Calculated properties

disilicon dinitride oxide (Cmc21), Cd_i defect by the study of a defect (r2SCAN, against HSE06's band edges) => defect's formation energy in mid-gap, under the growth that favours it 3.72 eV, interstitial's formation energy in mid-gap, from its element 3.72 eV
Zn3BeTe4 (P63mc), H_i defect by the study of a defect (r2SCAN+rVV10, against HSE06's band edges) => defect's formation energy in mid-gap, under the growth that favours it 1.63 eV